Simulation summary

When SrCu₂O₂ [#141] (temperature: 300, bands: hse06, carriers: holes, doping: 19) is calculated with perturbation theory (r²SCAN), the electronic dielectric constant supplied to AMSET is 5.6.

We ran perturbation theory (r²SCAN) on Li₆BeO₄ [#63] (temperature: 300, bands: hse06, carriers: holes, doping: 19) and found that its electronic dielectric constant supplied to AMSET is 2.7.

When tetragonal TlS [I4/mcm] is calculated with r2SCAN, the electronic dielectric constant supplied to AMSET is 8.5, the CBM deformation potential E_def is 1.1 eV and the second-best-axis μ_n at room temperature computed with AMSET is 34 cm2/V·s.